First-principles data

## silver magnesium indium fluoride AgMgInF6 (P42nm, no. 102)
r²SCAN results
4d-projected electron count per Ag site in the occupied bands: 9.9
occupied Ag 4d band centre relative to the VBM: -0.82 eV
5s-projected electron count per In site in the occupied bands: 0.4
occupied In 5s band centre relative to the VBM: -7.00 eV
5p-projected electron count per In site in the occupied bands: 0.5
occupied In 5p band centre relative to the VBM: -5.31 eV

## intermetallic La3Rh2Ga4 (C2/m, no. 12)
r²SCAN results
EFG Vzz (Rh): 4.86 ×10²¹ V/m²
electric field gradient asymmetry η at the rhodium nucleus: 0.68

## potassium silver oxide KAgO (I4/mmm, no. 139)
r²SCAN results
electron Fröhlich parameter αe: 1.97
conduction-band polaron binding energy: 64 meV
electron polaron mass: 0.99 m_0
hole Fröhlich parameter αh: 4.50
polaronic binding energy of a hole: 155 meV
mean energy of the longitudinal polar phonons: 32 meV

## intermetallic Zr3Pd2Zn (P4mm, no. 99)
r²SCAN results
atomic volume: 18.5 A^3/atom

## Al0.9Ca0.1O1.45/GaN heterojunction
dielectric-dependent PBE0 results
remark: a learned potential made the glass
calculated gate dielectric bandgap: 7.08 eV

## intermetallic Fe2Rh3Ir5 (C2/m, no. 12)
r²SCAN results
calculated E_gap: 0.00 eV

## Ag4(SO4)Te (P213), (100) surface
r²SCAN results
surface energy γ: 0.32 J m-2

## intermetallic Sc5Au4Ga (P4/mmm, no. 123)
r²SCAN results
optical dielectric constant (real part, 633 nm): -2.2
ε2 at 633 nm: 11